Simulation summary

FeVO₃ in R3c
functional: HSE06 hybrid DFT
average altermagnetic spin splitting (HSE06): 0.048 eV